At the r²SCAN level, monoclinic BaMg<sub>2</sub>Al<sub>2</sub>N<sub>4</sub> in #8 (600 K) shows a median free path of the heat carriers of 23 nm, a median speed of heat-carrying phonons of 3.5 km/s and a median τ<sub>ph</sub> (heat carriers) of 7.1 ps.